Calculated properties

| Crystal | Symmetry | Theory | Remark | Energy per atom referenced to the R3m structure [meV per atom] |
|---|---|---|---|---|
| MgZnSe2 | R-3m | DFT (LDA) | doubtful: it includes the strain energy of another functional's geometry | 107.2 |